Simulation summary

BaIrSn₂Ge (space group I4mm) was studied in r2SCAN, where its Fermi-level density of states g(E_F) in the presence of SOC equals 0.42 per eV per atom.
LiTh₂Ir₄Si₃ (space group P-4m2) was studied in r2SCAN, where its Fermi-level density of states g(E_F) in the presence of SOC equals 0.48 per eV per atom.
Within r²SCAN+rVV10, Sr₂GaBi₅ (space group I4mm) is found to have a Fermi-level density of states g(E_F) in the presence of SOC of 0.58 per eV per atom.
Within r2SCAN, ZrSbSe (space group Immm) is found to have a Fermi-level density of states g(E_F) in the presence of SOC of 0.14 per eV per atom.
Within r2SCAN, Cu₂Ta₃S₆ (space group Cmc2₁) is found to have a Fermi-level density of states g(E_F) in the presence of SOC of 0.24 per eV per atom and a SOC-corrected cohesive energy of 5.40 eV per atom.
Within r2SCAN, La₂MgAu₄Sn₃ (space group P-4m2) is found to have a Fermi-level density of states g(E_F) in the presence of SOC of 0.34 per eV per atom.
Within r2SCAN, ordered PtSb₀.₅As₀.₅ (space group P3m1) is found to have a Fermi-level density of states g(E_F) in the presence of SOC of 0.39 per eV per atom.
Within r2SCAN, Ce₄TiO₄Te₄ (space group C2/m) is found to have a Fermi-level density of states g(E_F) in the presence of SOC of 0.69 per eV per atom.